Computed values

| Compound | Symmetry | Theory | Result |
|---|---|---|---|
| NbVCo$_{2}$Sn$_{2}$ | Pm, #6 | r²SCAN | Sn 5s electron count per atom (filled states) 1.3; occupied Sn 5s band center relative to the valence band maximum -7.69 eV; Sn 5p electron count per atom (filled states) 3.0; occupied Sn 5p band center relative to the valence band maximum -2.67 eV |
| Y$_{3}$PdCd$_{3}$Ge$_{2}$ | P$\bar{6}$2m, #189 | r²SCAN | Ge 4s electron count per atom (filled states) 1.5; centroid of the occupied Ge 4s PDOS (E$_{F}$ = 0) -8.81 eV; Ge 4p electron count per atom (filled states) 3.5; centroid of the occupied Ge 4p PDOS (E$_{F}$ = 0) -2.52 eV |
| CoPt$_{12}$Sn$_{3}$ | P4/mmm, #123 | r²SCAN | Sn 5p electron count per atom (filled states) 2.5; centroid of the occupied Sn 5p PDOS (E$_{F}$ = 0) -5.38 eV |
| C$_{14}$H$_{12}$CoN$_{8}$ | P$\bar{1}$, #2 | r²SCAN+rVV10 | Co 3d electron count per atom (filled states) 7.3; occupied Co 3d band center relative to the valence band maximum -2.07 eV; C 2p electron count per atom (filled states) 2.7; occupied C 2p band center relative to the valence band maximum -5.79 eV; N 2p electron count per atom (filled states) 3.3; occupied N 2p band center relative to the valence band maximum -5.29 eV |